DFT results

Ga₃NSb₂ in I4̄m2, No. 119, using the In₃NSb₂ cell parameters / DFT (r2SCAN) / lowest optical phonon frequency at Γ (imaginary shown as negative) -194.3 cm⁻¹
La₂SiO₅ in P2₁/c, No. 14 / DFT (r2SCAN) / effective electron mass at 13° to the a direction 22 mₑ / electron m* (∥ b) 24 mₑ / effective mass of electrons at an angle of 13° to the normal of the ab plane 28 mₑ